Computed values

According to PBEsol+SOC, Mn3HgSe3Te (P3m1) (remark: not the ground state) has a net magnetic moment of 14.97 μB per formula unit.
At the HSE06 level, PtFeTe4 (P2/m) (remark: other calculations of this phase find no net moment) shows a net magnetic moment of 1.10 μB per formula unit.
According to LAK, B2 RuAl (Pm-3m) has a net magnetic moment of 0.00 μB per formula unit.
At the r2SCAN level, Sc35KAs28Te14 (P-3) shows a net magnetic moment of 0.00 μB per formula unit.
At the r2SCAN level, Al8OsW11O48 (P2) shows a net magnetic moment of 0.00 μB per formula unit.
According to r2SCAN, Mo2LiNa3O8 (P4_332) has a net magnetic moment of 0.00 μB per formula unit.
According to r²SCAN+U, Ac2CeCs3O6 (C2/m) has a net magnetic moment of 1.00 μB per formula unit.
At the r2SCAN level, ZnNdAsO (R-3m) (remark: 4f moments left out) shows a net magnetic moment of 0.00 μB per formula unit.
At the LAK level, PtFeSb (P-62m) (remark: another spin order may be lower) shows a net magnetic moment of 2.95 μB per formula unit.
According to r2SCAN, ThBe2Te2Se2 (Cccm) has a net magnetic moment of 0.00 μB per formula unit.
At the HSE06+D3 level, SnZnAg2Se3S (Cm) shows a net magnetic moment of 0.00 μB per formula unit.
According to r²SCAN+rVV10, antiperovskite tetracobalt nitride has a net magnetic moment of 6.77 μB per formula unit.
According to PBEsol, Tl3O4 (Fd-3m) has a net magnetic moment of 0.00 μB per formula unit.
According to r2SCAN, AlTl2TeI3 (P2_1) has a net magnetic moment of 0.00 μB per formula unit.
According to r2SCAN, Hg2La (P6_3/mmc) has a net magnetic moment of 0.00 μB per formula unit.
According to PBE, NiCoFe2 (P4/mmm) has a net magnetic moment of 7.63 μB per formula unit.
At the r2SCAN level, Ga3Mn2Ti (Cmmm) shows a net magnetic moment of 0.00 μB per formula unit.
According to PBE+U, Ga3ZnEu (Pm-3m) (remark: another spin order may be lower) has a net magnetic moment of 2.37 μB per formula unit.
At the HSE06 level, TaInO3 (C2/m) shows a net magnetic moment of 0.00 μB per formula unit.
At the r2SCAN level, IrCoCrW (Pmmm) shows a net magnetic moment of 1.0 μB per formula unit.
According to r2SCAN, AuPtTh (Cmcm) has a net magnetic moment of 0.00 μB per formula unit.
According to r²SCAN+rVV10, Bi4NiLa2 (P-4m2) has a net magnetic moment of 0.00 μB per formula unit.
At the r2SCAN level, Mn6Rb2O13 (C2/m) (remark: another spin order may be lower) shows a net magnetic moment of 18.00 μB per formula unit.
According to PBE+D3, cubic CoSe2 (Pa-3) has a net magnetic moment of 0.8 μB per formula unit.
According to r2SCAN, thiospinel Rh2CoS4 (Fd-3m) has a net magnetic moment of 0.00 μB per formula unit.
At the r2SCAN level, AlCuTm (P-62m) (remark: 4f moments left out) shows a net magnetic moment of 0.00 μB per formula unit.
According to PBEsol, Bi2Fe2O7 (C2/m) (remark: another spin order may be lower) has a net magnetic moment of 6.00 μB per formula unit.
At the r²SCAN+rVV10 level, CsC8Bi3 (P2_1/m) shows a net magnetic moment of 0.00 μB per formula unit.
At the PBE level, Al3Co2 (R-3m) (remark: another spin order may be lower) shows a net magnetic moment of 1.19 μB per formula unit.
At the HSE06 level, NiCo2Mo (I-4m2) (remark: another spin order may be lower) shows a net magnetic moment of 3.07 μB per formula unit.
According to r2SCAN, AuBi15Lu16O48 (R3) (remark: the magnetic order is undecided) has a net magnetic moment of 2.00 μB per formula unit.
According to PBE, KGeF5 (P63/mmc) has a net magnetic moment of 0.00 μB per formula unit.